Simulation summary

* Tl3CeY2S6 (C2/m, monoclinic): r2SCAN+rVV10 energy above hull 3 meV/atom, cohesive energy 4.93 eV/atom, density 5.86 g/cm³
* Na2HoTmS4 (P2/m): r2SCAN meta-GGA (remark: 4f levels left out) energy above hull 0.0 meV/atom, density 4.77 g/cm³